DFT results

Within r²SCAN+rVV10, C$_{32}$H$_{32}$Br$_{2}$N$_{4}$Pd (No. 2) is found to have an E$_{hull}$ of 159 meV per atom, a cohesive energy of 4.97 eV atom⁻¹ and a density ρ of 1.67 g/cc. MgAlBO4 (Pnma) was studied in DFT (r2SCAN), where its E$_{hull}$ equals 0.0 meV per atom, its cohesive energy equals 6.29 eV atom⁻¹ and its density ρ equals 3.46 g/cc. Measurements on it find a density of 3.48 g/cm³ (sinhalite, single crystal). Ca$_{3}$MgBr$_{6}$Cl$_{2}$ (No. 12) was studied in r²SCAN+rVV10, where its E$_{hull}$ equals 27 meV per atom, its cohesive energy equals 3.92 eV atom⁻¹ and its density ρ equals 3.28 g/cc. Within r²SCAN+rVV10, Y3BiS6 (R-3) is found to have an E$_{hull}$ of 66 meV per atom, a cohesive energy of 5.27 eV atom⁻¹, a density ρ of 4.25 g/cc and a formation energy per atom including spin-orbit coupling of -1.831 eV atom⁻¹.